First-principles data

MgAsS2Br (space group C2/m) was studied in r2SCAN+rVV10 shifted to the HSE06 gap, where its computed onset above band gap equals 0.03 eV, its onset of direct absorption at 10 per μm equals 2.98 eV, its direct absorption at 589 nm equals 0.00 per μm and its efficiency of an ideal solar cell 0.5 μm thick by direct absorption equals 18.3 %. Within r2SCAN+rVV10 shifted to the HSE06 gap, MgHgTe2 (space group P-4m2) is found to have a computed onset above band gap of 0.05 eV, an onset of direct absorption at 10 per μm of 2.33 eV, a direct absorption at 589 nm of 5.7 per μm and an efficiency of an ideal solar cell 0.5 μm thick by direct absorption of 30.9 %. TiP2S6 (space group R3) was studied in r2SCAN+rVV10 shifted to the HSE06 gap, where its computed onset above band gap equals 0.07 eV, its onset of direct absorption at 10 per μm equals 2.23 eV, its direct absorption at 589 nm equals 0.00 per μm and its efficiency of an ideal solar cell 0.5 μm thick by direct absorption equals 17.7 %. TiVO4 (space group P21/c) was studied in r2SCAN+U shifted to the HSE06 gap, where its computed onset above band gap equals 0.03 eV, its onset of direct absorption at 10 per μm equals 2.67 eV, its direct absorption at 589 nm equals 0.00 per μm and its efficiency of an ideal solar cell 0.5 μm thick by direct absorption equals 14.3 %. MgCdTe2 (space group Pmc21) was studied in r2SCAN+rVV10 shifted to the HSE06 gap, where its computed onset above band gap equals 0.05 eV, its onset of direct absorption at 10 per μm equals 3.42 eV, its direct absorption at 589 nm equals 0.00 per μm and its efficiency of an ideal solar cell 0.5 μm thick by direct absorption equals 12.9 %. AgInHfTe3 (space group Cmcm) was studied in r2SCAN shifted to the HSE06 gap with spin–orbit coupling, where its computed onset above band gap equals 0.10 eV, its onset of direct absorption at 10 per μm equals 1.35 eV, its direct absorption at 589 nm equals 43 per μm and its efficiency of an ideal solar cell 0.5 μm thick by direct absorption equals 4.3 %. Rb2NpNb3O12 (space group R-3m) was studied in r2SCAN shifted to the HSE06 gap with spin–orbit coupling, where its computed onset above band gap equals 0.26 eV, its onset of direct absorption at 10 per μm equals 3.87 eV, its direct absorption at 589 nm equals 0.00 per μm and its efficiency of an ideal solar cell 0.5 μm thick by direct absorption equals 9.1 %. Within r2SCAN+rVV10 shifted to the HSE06 gap, Ba4Sb2SiSe11 (space group Cmc21) is found to have a computed onset above band gap of 0.19 eV, an onset of direct absorption at 10 per μm of 2.41 eV, a direct absorption at 589 nm of 4.3 per μm and an efficiency of an ideal solar cell 0.5 μm thick by direct absorption of 21.9 %.